First-principles data

According to r²SCAN, Ca₅Mg₄In₄ (space group I4/m, tetragonal) has an E_above_hull of 34 meV atom⁻¹, a cohesive energy of 2.44 eV/atom, a density of states at the Fermi energy of 0.57 per eV per atom, an unenhanced Sommerfeld coefficient γ of 17.4 mJ/(mol K²) and a mass per unit volume of 3.37 g cm⁻³.
At the r²SCAN level, Y2Sc2Sn2N (space group I4/mmm) shows an E_above_hull of 0.0 meV atom⁻¹, a cohesive energy of 5.20 eV/atom, a density of states at the Fermi energy of 0.55 per eV per atom, an unenhanced Sommerfeld coefficient γ of 9.03 mJ/(mol K²), a mass per unit volume of 5.53 g cm⁻³ and a heat of formation with spin-orbit effects included of -1.258 eV/atom.
At the r²SCAN level, RhPd₂Zn₃Ga₃ (space group P-62m, hexagonal) shows an E_above_hull of 88 meV atom⁻¹, a cohesive energy of 3.37 eV/atom, a density of states at the Fermi energy of 0.44 per eV per atom, an unenhanced Sommerfeld coefficient γ of 9.27 mJ/(mol K²) and a mass per unit volume of 9.07 g cm⁻³.
At the r²SCAN+rVV10 level, Ag2SbAsTe4 (space group P2/m) shows an E_above_hull of 29 meV atom⁻¹, a cohesive energy of 2.82 eV/atom, a density of states at the Fermi energy of 0.27 per eV per atom, an unenhanced Sommerfeld coefficient γ of 5.12 mJ/(mol K²), a mass per unit volume of 7.23 g cm⁻³ and a heat of formation with spin-orbit effects included of -0.038 eV/atom.
At the r²SCAN level, BaCa₂Ag (space group Cmcm, orthorhombic) shows an E_above_hull of 34 meV atom⁻¹, a cohesive energy of 2.41 eV/atom, a density of states at the Fermi energy of 0.90 per eV per atom, an unenhanced Sommerfeld coefficient γ of 8.44 mJ/(mol K²) and a mass per unit volume of 3.46 g cm⁻³.
According to r²SCAN, LiRuIn₂ (space group Fm-3m, cubic) has an E_above_hull of 54 meV atom⁻¹, a cohesive energy of 3.38 eV/atom, a density of states at the Fermi energy of 0.49 per eV per atom, an unenhanced Sommerfeld coefficient γ of 4.60 mJ/(mol K²) and a mass per unit volume of 8.30 g cm⁻³.
According to r²SCAN, MgZnAl₃ (space group P2₁/m, monoclinic) has an E_above_hull of 106 meV atom⁻¹, a cohesive energy of 2.74 eV/atom, a density of states at the Fermi energy of 0.35 per eV per atom, an unenhanced Sommerfeld coefficient γ of 4.15 mJ/(mol K²) and a mass per unit volume of 3.24 g cm⁻³.
According to r²SCAN, Sr2Ca2Ni3C5 (space group C2/m) has an E_above_hull of 32 meV atom⁻¹, a cohesive energy of 5.19 eV/atom, a density of states at the Fermi energy of 0.19 per eV per atom, an unenhanced Sommerfeld coefficient γ of 5.3 mJ/(mol K²) and a mass per unit volume of 4.13 g cm⁻³.
At the r²SCAN level, Ti8Cu3Zn (space group P4/mmm) shows an E_above_hull of 1 meV atom⁻¹, a cohesive energy of 4.35 eV/atom, a density of states at the Fermi energy of 0.51 per eV per atom, an unenhanced Sommerfeld coefficient γ of 14.5 mJ/(mol K²) and a mass per unit volume of 5.73 g cm⁻³.
According to r²SCAN, Ca₂RuIr₃Ga₄ (space group P-4m2, tetragonal) has an E_above_hull of 45 meV atom⁻¹, a cohesive energy of 4.88 eV/atom, a density of states at the Fermi energy of 0.45 per eV per atom, an unenhanced Sommerfeld coefficient γ of 10.5 mJ/(mol K²), a mass per unit volume of 9.47 g cm⁻³ and a heat of formation with spin-orbit effects included of -0.546 eV/atom.
According to r²SCAN, Ba₆IrPtAu₂ (space group R3, rhombohedral) has an E_above_hull of 61 meV atom⁻¹, a cohesive energy of 3.74 eV/atom, a density of states at the Fermi energy of 0.68 per eV per atom, an unenhanced Sommerfeld coefficient γ of 16.1 mJ/(mol K²), a mass per unit volume of 6.56 g cm⁻³ and a heat of formation with spin-orbit effects included of -0.513 eV/atom.
At the r²SCAN level, Zr₂PtSi₂ (space group C2/m, monoclinic) shows an E_above_hull of 40 meV atom⁻¹, a cohesive energy of 6.37 eV/atom, a density of states at the Fermi energy of 0.46 per eV per atom, an unenhanced Sommerfeld coefficient γ of 5.40 mJ/(mol K²), a mass per unit volume of 8.42 g cm⁻³ and a heat of formation with spin-orbit effects included of -1.088 eV/atom.
At the r²SCAN level, Ca₂Au₃Sb (space group Fmmm, orthorhombic) shows an E_above_hull of 40 meV atom⁻¹, a cohesive energy of 3.63 eV/atom, a density of states at the Fermi energy of 0.36 per eV per atom, an unenhanced Sommerfeld coefficient γ of 5.04 mJ/(mol K²), a mass per unit volume of 9.08 g cm⁻³ and a heat of formation with spin-orbit effects included of -0.804 eV/atom.
At the r²SCAN level, FeIr (space group I4₁/amd, tetragonal) shows an E_above_hull of 104 meV atom⁻¹, a cohesive energy of 5.99 eV/atom, a density of states at the Fermi energy of 0.69 per eV per atom, an unenhanced Sommerfeld coefficient γ of 3.24 mJ/(mol K²), a mass per unit volume of 15.57 g cm⁻³ and a heat of formation with spin-orbit effects included of -0.098 eV/atom.
According to r²SCAN, Y₈RuZn₂ (space group C2/m, monoclinic) has an E_above_hull of 38 meV atom⁻¹, a cohesive energy of 4.05 eV/atom, a density of states at the Fermi energy of 0.53 per eV per atom, an unenhanced Sommerfeld coefficient γ of 13.6 mJ/(mol K²) and a mass per unit volume of 5.36 g cm⁻³.
At the r²SCAN level, Cr2FeNi (space group Pmmm) shows an E_above_hull of 178 meV atom⁻¹, a cohesive energy of 3.95 eV/atom, a density of states at the Fermi energy of 0.59 per eV per atom, an unenhanced Sommerfeld coefficient γ of 5.56 mJ/(mol K²) and a mass per unit volume of 7.31 g cm⁻³.
According to r²SCAN, La₇Ag₃ (space group P6₃mc, hexagonal) has an E_above_hull of 6 meV atom⁻¹, a cohesive energy of 3.77 eV/atom, a density of states at the Fermi energy of 0.79 per eV per atom, an unenhanced Sommerfeld coefficient γ of 18.6 mJ/(mol K²) and a mass per unit volume of 6.54 g cm⁻³.
At the r²SCAN level, Rh3Ir (space group P4/mmm) shows an E_above_hull of 9 meV atom⁻¹, a cohesive energy of 5.87 eV/atom, a density of states at the Fermi energy of 1.14 per eV per atom, an unenhanced Sommerfeld coefficient γ of 10.76 mJ/(mol K²), a mass per unit volume of 15.03 g cm⁻³ and a heat of formation with spin-orbit effects included of -0.018 eV/atom.
At the r²SCAN level, Ti5MoPt4 (space group P4/mmm) shows an E_above_hull of 97 meV atom⁻¹, a cohesive energy of 5.96 eV/atom, a density of states at the Fermi energy of 0.99 per eV per atom, an unenhanced Sommerfeld coefficient γ of 23.2 mJ/(mol K²), a mass per unit volume of 11.8 g cm⁻³ and a heat of formation with spin-orbit effects included of -0.778 eV/atom.
At the r²SCAN level, Ti₂Cr₄Al₃C₃ (space group C2/c, monoclinic) shows an E_above_hull of 68 meV atom⁻¹, a cohesive energy of 5.13 eV/atom, a density of states at the Fermi energy of 0.39 per eV per atom, an unenhanced Sommerfeld coefficient γ of 10.9 mJ/(mol K²) and a mass per unit volume of 4.86 g cm⁻³.
According to r²SCAN, La₂Ni₄Ge₃As (space group P4mm, tetragonal) has an E_above_hull of 43 meV atom⁻¹, a cohesive energy of 4.86 eV/atom, a density of states at the Fermi energy of 0.65 per eV per atom, an unenhanced Sommerfeld coefficient γ of 15.2 mJ/(mol K²) and a mass per unit volume of 7.74 g cm⁻³.
According to r²SCAN+U, Ni₃Mn(PO₄)₄ (space group Pm, monoclinic) has an E_above_hull of 101 meV atom⁻¹, a density of states at the Fermi energy of 0.09 per eV per atom, an unenhanced Sommerfeld coefficient γ of 5.0 mJ/(mol K²) and a mass per unit volume of 4.00 g cm⁻³.
According to r²SCAN+rVV10, K₂SrZnBi₂ (space group Pmc2₁, orthorhombic) has an E_above_hull of 8 meV atom⁻¹, a cohesive energy of 2.39 eV/atom, a density of states at the Fermi energy of 0.004 per eV per atom, an unenhanced Sommerfeld coefficient γ of 0.054 mJ/(mol K²), a mass per unit volume of 5.38 g cm⁻³ and a heat of formation with spin-orbit effects included of -0.612 eV/atom.
According to r²SCAN, FePdP6 (space group C2/m) has an E_above_hull of 24 meV atom⁻¹, a cohesive energy of 4.02 eV/atom, a density of states at the Fermi energy of 0.04 per eV per atom, an unenhanced Sommerfeld coefficient γ of 0.88 mJ/(mol K²) and a mass per unit volume of 4.68 g cm⁻³.
At the r²SCAN level, Ru3Pt (space group P-6m2) shows an E_above_hull of 22 meV atom⁻¹, a cohesive energy of 6.14 eV/atom, a density of states at the Fermi energy of 0.76 per eV per atom, an unenhanced Sommerfeld coefficient γ of 7.16 mJ/(mol K²), a mass per unit volume of 14.81 g cm⁻³ and a heat of formation with spin-orbit effects included of 0.006 eV/atom.
At the r²SCAN level, Ba₄Ag₃ (space group R-3m, rhombohedral) shows an E_above_hull of 40 meV atom⁻¹, a cohesive energy of 2.58 eV/atom, a density of states at the Fermi energy of 0.90 per eV per atom, an unenhanced Sommerfeld coefficient γ of 14.84 mJ/(mol K²) and a mass per unit volume of 5.34 g cm⁻³.
According to r²SCAN+rVV10, Cu₂At₃ (space group Imm2, orthorhombic) has an E_above_hull of 5 meV atom⁻¹, a density of states at the Fermi energy of 0.73 per eV per atom, an unenhanced Sommerfeld coefficient γ of 8.65 mJ/(mol K²), a mass per unit volume of 7.73 g cm⁻³ and a heat of formation with spin-orbit effects included of 0.025 eV/atom.
At the r²SCAN level, Sr₂AgOsO₆ (space group P-1, triclinic) shows an E_above_hull of 25 meV atom⁻¹, a cohesive energy of 5.02 eV/atom, a density of states at the Fermi energy of 0.33 per eV per atom, an unenhanced Sommerfeld coefficient γ of 7.9 mJ/(mol K²), a mass per unit volume of 6.87 g cm⁻³ and a heat of formation with spin-orbit effects included of -1.860 eV/atom.
According to r²SCAN, Ca₈PdAg₂ (space group C2/m, monoclinic) has an E_above_hull of 62 meV atom⁻¹, a cohesive energy of 2.63 eV/atom, a density of states at the Fermi energy of 0.85 per eV per atom, an unenhanced Sommerfeld coefficient γ of 22.1 mJ/(mol K²) and a mass per unit volume of 3.10 g cm⁻³.
At the r²SCAN level, Ca₂LaNi₄Al₂ (space group C2/m, monoclinic) shows an E_above_hull of 29 meV atom⁻¹, a cohesive energy of 4.14 eV/atom, a density of states at the Fermi energy of 0.60 per eV per atom, an unenhanced Sommerfeld coefficient γ of 12.69 mJ/(mol K²) and a mass per unit volume of 4.92 g cm⁻³.
At the r²SCAN+rVV10 level, PaCBr (space group C2/m) shows an E_above_hull of 0.0 meV atom⁻¹, a cohesive energy of 6.47 eV/atom, a density of states at the Fermi energy of 0.19 per eV per atom, an unenhanced Sommerfeld coefficient γ of 1.35 mJ/(mol K²), a mass per unit volume of 8.27 g cm⁻³ and a heat of formation with spin-orbit effects included of -1.129 eV/atom.
At the r²SCAN level, HoCo2Ge2 (space group I4/mmm) shows an E_above_hull of 0.0 meV atom⁻¹, a density of states at the Fermi energy of 0.48 per eV per atom, an unenhanced Sommerfeld coefficient γ of 5.65 mJ/(mol K²), a mass per unit volume of 9.13 g cm⁻³ and a total magnetic moment μ_tot excluding 4f electrons of 0.00 μB per formula unit.